Computed values

compound & symmetry & method & electron polaron coupling constant α & electron polaron binding energy Ep [meV] & effective mass of the electron polaron [m₀] & dimensionless Fröhlich hole–phonon coupling constant & hole polaron binding energy [meV] & polaronic hole mass [m₀] \\
\hline
Zr3Pd4Bi4 & I-42m & r²SCAN & 0.084 & 2.0 & 0.28 & 0.131 & 3.1 & 0.61 \\